Computed values

At the DFT (r2SCAN) level, MnCuAl (space group P4/nmm) shows a cell volume V (Z = 2) of 70.48 Å³. According to DFT (PBEsol), Ru4GeC3 (space group R3m) has a volume of the conventional unit cell (hexagonal axes) of 296.5 Å³, a number of formula units Z of 3 and a volume per atom of 12.36 Å³.